Calculated properties

| Crystal | Space group | Functional | Result |
|---|---|---|---|
| C4H8CuF2N2O2 | P21/c | r2SCAN+rVV10 | nitrogen electric field gradient (V<sub>zz</sub>) -9.56 ×10²¹ V/m²; asymmetry parameter η of the N EFG tensor 0.48; absolute value of the nuclear quadrupole coupling constant of nitrogen 4.72 MHz; position of the highest-frequency peak in the nitrogen NQR spectrum 4.11 MHz; copper electric field gradient (V<sub>zz</sub>) -21.6 ×10²¹ V/m²; asymmetry parameter η of the Cu EFG tensor 0.34 |
| C<sub>15</sub>H<sub>14</sub>ClCuN<sub>3</sub>O<sub>6</sub> | P-1 | r2SCAN+rVV10 | copper electric field gradient (V<sub>zz</sub>) -14.2 ×10²¹ V/m²; asymmetry parameter η of the Cu EFG tensor 0.24; absolute value of the nuclear quadrupole coupling constant of copper 75.4 MHz; position of the highest-frequency peak in the copper NQR spectrum 38.1 MHz; chlorine electric field gradient (V<sub>zz</sub>) 35.1 ×10²¹ V/m²; asymmetry parameter η of the Cl EFG tensor 0.06 |
| CaZr(PO<sub>4</sub>)<sub>2</sub> | Pnma | r2SCAN | calcium electric field gradient (V<sub>zz</sub>) -4.53 ×10²¹ V/m²; asymmetry parameter η of the Ca EFG tensor 0.71; absolute value of the nuclear quadrupole coupling constant of calcium 4.47 MHz; position of the highest-frequency peak in the calcium NQR spectrum 0.906 MHz; zirconium electric field gradient (V<sub>zz</sub>) -5.81 ×10²¹ V/m²; asymmetry parameter η of the Zr EFG tensor 0.64 |
| V<sub>3</sub>RuIr<sub>2</sub> | P4/mmm | r2SCAN | ruthenium electric field gradient (V<sub>zz</sub>) 8.04 ×10²¹ V/m²; asymmetry parameter η of the Ru EFG tensor 0.00; absolute value of the nuclear quadrupole coupling constant of ruthenium 89.5 MHz; position of the highest-frequency peak in the ruthenium NQR spectrum 26.8 MHz |
| KPu2Br8 | P-1 | r2SCAN+U | potassium electric field gradient (V<sub>zz</sub>) -1.34 ×10²¹ V/m²; asymmetry parameter η of the K EFG tensor 0.95; absolute value of the nuclear quadrupole coupling constant of potassium 1.95 MHz; position of the highest-frequency peak in the potassium NQR spectrum 1.11 MHz |
| RbKGeSeS<sub>2</sub> | C2/m | r2SCAN+rVV10 | rubidium electric field gradient (V<sub>zz</sub>) 3.41 ×10²¹ V/m²; asymmetry parameter η of the Rb EFG tensor 0.40; absolute value of the nuclear quadrupole coupling constant of rubidium 11.0 MHz; position of the highest-frequency peak in the rubidium NQR spectrum 5.64 MHz; potassium electric field gradient (V<sub>zz</sub>) -0.82 ×10²¹ V/m²; asymmetry parameter η of the K EFG tensor 0.95 |
| Mn<sub>2</sub>AsTe<sub>2</sub> | R-3m | r2SCAN+rVV10 | manganese electric field gradient (V<sub>zz</sub>) 0.18 ×10²¹ V/m²; asymmetry parameter η of the Mn EFG tensor 0.00; absolute value of the nuclear quadrupole coupling constant of manganese 1.47 MHz; position of the highest-frequency peak in the manganese NQR spectrum 0.441 MHz; arsenic electric field gradient (V<sub>zz</sub>) 2.73 ×10²¹ V/m²; asymmetry parameter η of the As EFG tensor 0.00 |
| MgRhZn<sub>2</sub> | P4/mmm | r2SCAN | magnesium electric field gradient (V<sub>zz</sub>) 1.20 ×10²¹ V/m²; asymmetry parameter η of the Mg EFG tensor 0.00; absolute value of the nuclear quadrupole coupling constant of magnesium 5.77 MHz; position of the highest-frequency peak in the magnesium NQR spectrum 1.73 MHz; zinc electric field gradient (V<sub>zz</sub>) 3.78 ×10²¹ V/m²; asymmetry parameter η of the Zn EFG tensor 0.22 |
| RuCuGa<sub>2</sub> | Cmme | r2SCAN | ruthenium electric field gradient (V<sub>zz</sub>) -7.70 ×10²¹ V/m²; asymmetry parameter η of the Ru EFG tensor 0.18; absolute value of the nuclear quadrupole coupling constant of ruthenium 85.7 MHz; position of the highest-frequency peak in the ruthenium NQR spectrum 25.5 MHz; copper electric field gradient (V<sub>zz</sub>) 1.89 ×10²¹ V/m²; asymmetry parameter η of the Cu EFG tensor 0.20 |
| Sc2HfNbO | P4/mmm | r2SCAN | scandium electric field gradient (V<sub>zz</sub>) 1.75 ×10²¹ V/m²; asymmetry parameter η of the Sc EFG tensor 0.57; absolute value of the nuclear quadrupole coupling constant of scandium 9.31 MHz; position of the highest-frequency peak in the scandium NQR spectrum 1.93 MHz; hafnium electric field gradient (V<sub>zz</sub>) 1.41 ×10²¹ V/m²; asymmetry parameter η of the Hf EFG tensor 0.00 |
| Ag<sub>3</sub>Au<sub>8</sub>Al<sub>2</sub> | P2/m | r2SCAN | aluminum electric field gradient (V<sub>zz</sub>) 1.55 ×10²¹ V/m²; asymmetry parameter η of the Al EFG tensor 0.10; absolute value of the nuclear quadrupole coupling constant of aluminum 5.49 MHz; position of the highest-frequency peak in the aluminum NQR spectrum 1.64 MHz |
| Zr<sub>3</sub>Co<sub>2</sub>PtAl<sub>3</sub> | P-62m | r2SCAN | zirconium electric field gradient (V<sub>zz</sub>) 4.37 ×10²¹ V/m²; asymmetry parameter η of the Zr EFG tensor 0.69; absolute value of the nuclear quadrupole coupling constant of zirconium 18.6 MHz; position of the highest-frequency peak in the zirconium NQR spectrum 5.18 MHz; cobalt electric field gradient (V<sub>zz</sub>) 9.82 ×10²¹ V/m²; asymmetry parameter η of the Co EFG tensor 0.00 |
| Mg8PtGe2 | C2/m | r2SCAN | germanium electric field gradient (V<sub>zz</sub>) -1.96 ×10²¹ V/m²; absolute value of the nuclear quadrupole coupling constant of germanium 9.28 MHz; position of the highest-frequency peak in the germanium NQR spectrum 1.54 MHz |
| Cu<sub>3</sub>AgZn<sub>2</sub> | C2/m | r2SCAN | silver electric field gradient (V<sub>zz</sub>) -3.38 ×10²¹ V/m²; asymmetry parameter η of the Ag EFG tensor 0.93 |
| Na<sub>2</sub>UHfN<sub>4</sub> | P2/m | r2SCAN | uranium electric field gradient (V<sub>zz</sub>) 66.2 ×10²¹ V/m²; asymmetry parameter η of the U EFG tensor 0.38; hafnium electric field gradient (V<sub>zz</sub>) 18.3 ×10²¹ V/m²; asymmetry parameter η of the Hf EFG tensor 0.72; absolute value of the nuclear quadrupole coupling constant of hafnium 1495 MHz; position of the highest-frequency peak in the hafnium NQR spectrum 303 MHz |
| C<sub>7</sub>H<sub>6</sub>Cl<sub>3</sub>NO<sub>3</sub> | P2<sub>1</sub>2<sub>1</sub>2<sub>1</sub> | r2SCAN+rVV10 | nitrogen electric field gradient (V<sub>zz</sub>) -9.52 ×10²¹ V/m²; asymmetry parameter η of the N EFG tensor 0.22; absolute value of the nuclear quadrupole coupling constant of nitrogen 4.70 MHz; position of the highest-frequency peak in the nitrogen NQR spectrum 3.79 MHz |
| NaCuCrTe3 | P21/m | r2SCAN+rVV10 | sodium electric field gradient (V<sub>zz</sub>) 0.23 ×10²¹ V/m²; asymmetry parameter η of the Na EFG tensor 0.27; absolute value of the nuclear quadrupole coupling constant of sodium 0.585 MHz; position of the highest-frequency peak in the sodium NQR spectrum 0.296 MHz; copper electric field gradient (V<sub>zz</sub>) -2.08 ×10²¹ V/m²; asymmetry parameter η of the Cu EFG tensor 0.98 |
| Ag4Au5 | I4/mmm | r2SCAN | silver electric field gradient (V<sub>zz</sub>) 1.38 ×10²¹ V/m²; asymmetry parameter η of the Ag EFG tensor 0.67 |
| Sc<sub>3</sub>Hf<sub>4</sub>NbN<sub>8</sub> | R-3m | r2SCAN | scandium electric field gradient (V<sub>zz</sub>) -0.33 ×10²¹ V/m²; asymmetry parameter η of the Sc EFG tensor 0.26; absolute value of the nuclear quadrupole coupling constant of scandium 1.74 MHz; position of the highest-frequency peak in the scandium NQR spectrum 0.371 MHz; niobium electric field gradient (V<sub>zz</sub>) 0.68 ×10²¹ V/m²; asymmetry parameter η of the Nb EFG tensor 0.00 |
| Eu6In2NH | Fm-3m | r2SCAN+rVV10 | europium electric field gradient (V<sub>zz</sub>) -13.8 ×10²¹ V/m²; asymmetry parameter η of the Eu EFG tensor 0.19; absolute value of the nuclear quadrupole coupling constant of europium 301 MHz; position of the highest-frequency peak in the europium NQR spectrum 89.7 MHz; indium electric field gradient (V<sub>zz</sub>) -4.46 ×10²¹ V/m²; asymmetry parameter η of the In EFG tensor 0.00 |
| Sc5Fe2Au | I4/mcm | r2SCAN | iron electric field gradient (V<sub>zz</sub>) -2.94 ×10²¹ V/m²; asymmetry parameter η of the Fe EFG tensor 0.19 |
| K<sub>3</sub>Ce<sub>2</sub>TiS<sub>6</sub> | C2/m | r2SCAN+rVV10 | titanium electric field gradient (V<sub>zz</sub>) 6.06 ×10²¹ V/m²; asymmetry parameter η of the Ti EFG tensor 0.39; absolute value of the nuclear quadrupole coupling constant of titanium 36.2 MHz; position of the highest-frequency peak in the titanium NQR spectrum 7.64 MHz |
| La<sub>2</sub>MnRh<sub>4</sub>Ge<sub>3</sub> | P-4m2 | r2SCAN | lanthanum electric field gradient (V<sub>zz</sub>) -3.13 ×10²¹ V/m²; asymmetry parameter η of the La EFG tensor 0.75; absolute value of the nuclear quadrupole coupling constant of lanthanum 15.6 MHz; position of the highest-frequency peak in the lanthanum NQR spectrum 3.14 MHz; manganese electric field gradient (V<sub>zz</sub>) 2.20 ×10²¹ V/m²; asymmetry parameter η of the Mn EFG tensor 0.00 |
| YRh<sub>2</sub>Sn | P4/mmm | r2SCAN | yttrium electric field gradient (V<sub>zz</sub>) 1.11 ×10²¹ V/m²; asymmetry parameter η of the Y EFG tensor 0.00; rhodium electric field gradient (V<sub>zz</sub>) 3.98 ×10²¹ V/m²; asymmetry parameter η of the Rh EFG tensor 0.56; tin electric field gradient (V<sub>zz</sub>) 9.56 ×10²¹ V/m²; asymmetry parameter η of the Sn EFG tensor 0.00 |
| MoMnFe | R-3m | r2SCAN | iron electric field gradient (V<sub>zz</sub>) -2.42 ×10²¹ V/m²; asymmetry parameter η of the Fe EFG tensor 0.40 |
| CaNiRuB<sub>2</sub> | I-4m2 | r2SCAN | boron electric field gradient (V<sub>zz</sub>) 1.23 ×10²¹ V/m²; asymmetry parameter η of the B EFG tensor 0.74; absolute value of the nuclear quadrupole coupling constant of boron 1.21 MHz; position of the highest-frequency peak in the boron NQR spectrum 0.658 MHz |
| CaMg<sub>2</sub>Au<sub>2</sub> | I4/mmm | r2SCAN | calcium electric field gradient (V<sub>zz</sub>) 1.70 ×10²¹ V/m²; asymmetry parameter η of the Ca EFG tensor 0.00; absolute value of the nuclear quadrupole coupling constant of calcium 1.67 MHz; position of the highest-frequency peak in the calcium NQR spectrum 0.358 MHz; magnesium electric field gradient (V<sub>zz</sub>) 0.04 ×10²¹ V/m² |
| CaPd3 | Pm-3m | r2SCAN | calcium electric field gradient (V<sub>zz</sub>) 0.00 ×10²¹ V/m²; palladium electric field gradient (V<sub>zz</sub>) -8.65 ×10²¹ V/m²; asymmetry parameter η of the Pd EFG tensor 0.00; absolute value of the nuclear quadrupole coupling constant of palladium 138 MHz; position of the highest-frequency peak in the palladium NQR spectrum 41.4 MHz |
| Ba<sub>6</sub>PdPtIn | P312 | r2SCAN | barium electric field gradient (V<sub>zz</sub>) 8.24 ×10²¹ V/m²; asymmetry parameter η of the Ba EFG tensor 0.78; absolute value of the nuclear quadrupole coupling constant of barium 47.0 MHz; position of the highest-frequency peak in the barium NQR spectrum 25.8 MHz; palladium electric field gradient (V<sub>zz</sub>) -0.82 ×10²¹ V/m²; asymmetry parameter η of the Pd EFG tensor 0.00 |
| K<sub>4</sub>AgCl<sub>6</sub> | P4/mnc | r2SCAN+rVV10 | potassium electric field gradient (V<sub>zz</sub>) -1.43 ×10²¹ V/m²; asymmetry parameter η of the K EFG tensor 0.04; absolute value of the nuclear quadrupole coupling constant of potassium 2.09 MHz; position of the highest-frequency peak in the potassium NQR spectrum 1.04 MHz; silver electric field gradient (V<sub>zz</sub>) 7.37 ×10²¹ V/m²; asymmetry parameter η of the Ag EFG tensor 0.00 |
| K<sub>3</sub>PbNp<sub>3</sub>S<sub>8</sub> | R-3m | r2SCAN+rVV10 | potassium electric field gradient (V<sub>zz</sub>) -1.17 ×10²¹ V/m²; asymmetry parameter η of the K EFG tensor 0.96; absolute value of the nuclear quadrupole coupling constant of potassium 1.71 MHz; position of the highest-frequency peak in the potassium NQR spectrum 0.977 MHz; lead electric field gradient (V<sub>zz</sub>) 0.08 ×10²¹ V/m²; asymmetry parameter η of the Pb EFG tensor 0.00 |
| MgSnSe<sub>2</sub> | R-3m | r2SCAN | magnesium electric field gradient (V<sub>zz</sub>) 0.21 ×10²¹ V/m²; asymmetry parameter η of the Mg EFG tensor 0.00; absolute value of the nuclear quadrupole coupling constant of magnesium 1.01 MHz; position of the highest-frequency peak in the magnesium NQR spectrum 0.303 MHz; tin electric field gradient (V<sub>zz</sub>) 0.137 ×10²¹ V/m²; asymmetry parameter η of the Sn EFG tensor 0.00 |